{"formula": "Ca3Zr2SnN6", "sg": "C2/m, #12", "xc": "r2SCAN", "nearest neighbours (Zr–N) [Å]": 2.25, "nearest neighbours (Sn–N) [Å]": 2.29, "nearest neighbours (Ca–N) [Å]": 2.46}
{"formula": "Pd4Te", "sg": "Fdd2, #43", "xc": "r2SCAN", "nearest neighbours (Pd–Te) [Å]": 2.66}